At the r2SCAN meta-GGA level, the (210) facet of calcium manganate (Pnma) shows a surface energy σ of 1.56 J/m².

At the HSE06 hybrid DFT level, Li on Ca's site in gamma-Ca2SiO4 (Pnma) (site 4a at 0 0 0) (remark: further charges may be stable) shows a (+1/0) defect level above the top of the valence band of 0.17 eV, a (+1/0) defect level below the bottom of the conduction band of 5.77 eV, a (0/-1) defect level above the top of the valence band of 0.93 eV and a (0/-1) defect level below the bottom of the conduction band of 5.02 eV.